Simulation summary

MgCdZn<sub>2</sub>S<sub>4</sub> (I-4, no. 82), bands: hse06, direction: fastest, kelvin: 300, field: 100, length: 50
functional: ensemble Monte Carlo (on r2SCAN's valleys corrected by HSE06)
maximum electron drift velocity: 1.90 10⁷ cm/s
field strength at which the electron drift velocity rises to 90% of its maximum: 70 kV/cm
field E<sub>peak</sub> of maximum electron drift velocity: 92 kV/cm
electron drift velocity reduction from E<sub>peak</sub> to 2E_peak: 33 %
drift velocity of electrons in an electric field of 100 kV/cm: 1.88 10⁷ cm/s
ensemble-averaged electron energy at a field strength of 100 kV/cm: 0.527 eV

NaLaCd<sub>2</sub>Te<sub>2</sub>S<sub>2</sub> (R-3m, no. 166), bands: hse06, direction: fastest, kelvin: 300, field: 100, length: 50
functional: ensemble Monte Carlo (on r2SCAN's valleys corrected by HSE06)
maximum electron drift velocity: 0.68 10⁷ cm/s
field strength at which the electron drift velocity rises to 90% of its maximum: 25 kV/cm
field E<sub>peak</sub> of maximum electron drift velocity: 37 kV/cm
electron drift velocity reduction from E<sub>peak</sub> to 2E_peak: 24 %
drift velocity of electrons in an electric field of 100 kV/cm: 0.47 10⁷ cm/s
ensemble-averaged electron energy at a field strength of 100 kV/cm: 0.193 eV

HgGaAlGeAs4 (I-4), bands: hse06, direction: fastest, kelvin: 300, field: 32, length: 50
functional: ensemble Monte Carlo (on r2SCAN's valleys corrected by HSE06)
maximum electron drift velocity: 2.37 10⁷ cm/s
field strength at which the electron drift velocity rises to 90% of its maximum: 2.1 kV/cm
field E<sub>peak</sub> of maximum electron drift velocity: 3.0 kV/cm
electron drift velocity reduction from E<sub>peak</sub> to 2E_peak: 26 %
drift velocity of electrons in an electric field of 32 kV/cm: 0.90 10⁷ cm/s
ensemble-averaged electron energy at a field strength of 32 kV/cm: 0.728 eV

YBiO<sub>4</sub> (C2/c, no. 15), bands: hse06, direction: fastest, kelvin: 300, field: 300, length: 50
functional: ensemble Monte Carlo (on r2SCAN's valleys corrected by HSE06)
maximum electron drift velocity: 2.01 10⁷ cm/s
field strength at which the electron drift velocity rises to 90% of its maximum: 250 kV/cm
electron drift velocity reduction from E<sub>peak</sub> to 2E_peak: 18 %
drift velocity of electrons in an electric field of 300 kV/cm: 1.93 10⁷ cm/s
ensemble-averaged electron energy at a field strength of 300 kV/cm: 0.182 eV
average electron transit velocity for the first 50 nm traveled in a 300 kV/cm field: 1.91 10⁷ cm/s